DFT results

[r²SCAN] Ca2P2O7·2H2O (P-1), at 300 K: 3rd-order/2nd-order force ratio in percent for thermal displacements with classical statistics = 15
[r²SCAN] intermetallic FeCo₂ (P3̄m1, #164): magnetization M = 2.19 Bohr magnetons per atom
[r2SCAN+U shifted to the HSE06 gap] zirconium vanadium oxide (ZrVO₄) (P2₁/c, #14): long-wavelength limit of the optical refractive index n_∞ = 2.34, optical permittivity ε_opt = 5.49, index of refraction at 589 nm = 2.47, long-wavelength birefringence = 0.079, birefringence Δn at 589 nm = 0.135, energy at which direct absorption first reaches 1 per micrometre = 2.54 eV
[r²SCAN] lanthanum copper oxide (LaCuO₃) (Ama2, #40), at T = 300 K: median MFP of heat-carrying phonons = 80 nm, median speed of heat-carrying phonons = 2.9 km/s, thermal-conductivity-weighted median phonon lifetime = 23 ps